First-principles data

- BaSrPb2O6 [No. 26]: r²SCAN clamped-ion permittivity ε_∞ computed with the r2SCAN functional 6.22
- K4Ni3Si12P8 [No. 223]: r²SCAN clamped-ion permittivity ε_∞ computed with the r2SCAN functional 22.52
- BaGa(BO3)F2 [No. 176]: r²SCAN clamped-ion permittivity ε_∞ computed with the r2SCAN functional 2.83